Simulation summary

Crystal & Symmetry & System & Theory & Remark & Result \\
\hline
trigonal LuScTe$_2$ & No. 164 & - & PET-OMat-S (machine-learned potential) & - & compression modulus 63 GPa \\
orthorhombic Al$_4$CO$_4$ & No. 36 & +0.5% uniaxial strain along [001] & r2SCAN & - & strain-induced change in total energy 0.137 meV/atom; σ$_{uniaxial}$ (tensile > 0) 0.837 GPa \\
Hg2OCl & C2/c & electrons & r2SCAN with spin–orbit coupling & - & absolute Seebeck coefficient S(T = 900 K) at doping level N = 1e+18 cm⁻³ -724 μV/K; absolute Seebeck coefficient S(T = 900 K) at doping level N = 1e+19 cm⁻³ -526 μV/K; absolute Seebeck coefficient S(T = 900 K) at doping level N = 1e+20 cm⁻³ -328 μV/K; absolute Seebeck coefficient S(T = 900 K) at doping level N = 1e+21 cm⁻³ -134 μV/K \\
rhombohedral ordered HgSe$_{0.8}$S$_{0.2}$ & No. 160 & - & r2SCAN+rVV10 & - & B/G 4.38; longitudinal elastic wave velocity (v$_l$) 3.00 km/s; transverse acoustic velocity 1.25 km/s; mean acoustic wave velocity 1.42 km/s; Debye temperature 139 K; lower limit of lattice thermal conductivity 0.33 W/(m K) \\
orthorhombic HfO$_2$ & No. 29 & Al–Si defect pair (Al$_\text{Hf}$–Si$_\text{Hf}$) & PBE0 & the host may rearrange around Al_Hf–Si_Hf(+2); the host may rearrange around Al_Hf(+1) & E$_b$ (Al$_\text{Hf}^{+1}$ + Si$_\text{Hf}^{+1}$ ⇌ (Al$_\text{Hf}$–Si$_\text{Hf}$)$^{+2}$, isolated defects minus complex) 0.72 eV \\
YMnB & P4/nmm & - & r2SCAN & the magnetic order is undecided & maximum magnetic moment on an individual atom 2.11 μ_B; μ$_{0M}$ 0.48 T; Fermi-level spin polarization magnitude 11 %; ferromagnetic stabilization energy relative to the lowest competing magnetic order 4 meV per magnetic atom \\
Au3InSn & Pmmn & - & r2SCAN & - & ε$_2$^inter(3 eV) 8.6; ε$_2$^inter(5 eV) 4.6 \\
cubic Ag$_3$AuSeS & No. 199 & H interstitial defect, in the growth that favours it most & r2SCAN with HSE06 band edges & - & E$_{form}$ (E$_F$ at midgap) 1.19 eV \\
tetragonal Au$_5$Cu & No. 123 & - & TM & - & mean atomic volume 16 Å3/atom \\
wurtzite AlP & - & p-type carriers & r2SCAN with spin–orbit coupling & - & maximum S²σ/τ at room temperature 9.2 ×10¹⁰ W/(m K² s); maximum S²σ/τ at 600 K 31 ×10¹⁰ W/(m K² s); maximum S²σ/τ at 900 K 58 ×10¹⁰ W/(m K² s) \\
monoclinic Ag$_6$Zn$_2$Ga & No. 15 & - & r2SCAN & - & plasma energy 6.74 eV; RMS Fermi velocity 10.5 ×10⁵ m/s; ρ$_{0λ}$ product 12.1 ×10⁻¹⁶ Ω m²; smallest intraband plasma frequency 6.56 eV; largest intraband plasma frequency 7.07 eV; ρλ product along the best axis 10.8 ×10⁻¹⁶ Ω m² \\
monoclinic Ca$_2$HfVSb$_4$ & No. 10 & - & PBEsol & - & compression modulus 59 GPa \\